Computed values

- pyrite-type ZnS2, hydrogen at an interstitial site: the study of a defect in DD-RSH-CAM (with r2SCAN's lattice and size correction) donor level below the CBM (DD-RSH-CAM) 1.96 eV, defect acceptor level above the VBM (DD-RSH-CAM) 0.88 eV, min(ET − EV, EC − ET) for the deepest defect level in DD-RSH-CAM 0.88 eV, DD-RSH-CAM formation energy of H_i⁺ at the VBM referenced to H2 gas 0.93 eV
- tetragonal MgAg2GeSe4 (I-4), vacant selenium site: the study of a defect in DD-RSH-CAM (with r2SCAN+rVV10's lattice and size correction) donor level below the CBM (DD-RSH-CAM) 1.59 eV, defect acceptor level above the VBM (DD-RSH-CAM) 2.12 eV, depth of the deepest anion vacancy level from the nearest band edge (DD-RSH-CAM) 0.70 eV
- orthorhombic ZnMg2SeS2 (Cmc21), mercury at an interstitial site: the study of a defect in DD-RSH-CAM (with r2SCAN's lattice and size correction) donor level below the CBM (DD-RSH-CAM) 2.22 eV, min(ET − EV, EC − ET) for the deepest defect level in DD-RSH-CAM 2.22 eV
- orthorhombic Hf2Pb2SrS7 (Cmc21), vacant sulfur site: the study of a defect in DD-RSH-CAM (with r2SCAN's lattice and size correction) donor level below the CBM (DD-RSH-CAM) 0.47 eV, min(ET − EV, EC − ET) for the deepest defect level in DD-RSH-CAM 0.47 eV
- Cu2SiSe3 (Cc), interstitial H: the study of a defect in DD-RSH-CAM (with r2SCAN's lattice and size correction) donor level below the CBM (DD-RSH-CAM) 1.24 eV, defect acceptor level above the VBM (DD-RSH-CAM) 0.79 eV, min(ET − EV, EC − ET) for the deepest defect level in DD-RSH-CAM 0.79 eV, DD-RSH-CAM formation energy of H_i⁺ at the VBM referenced to H2 gas 0.96 eV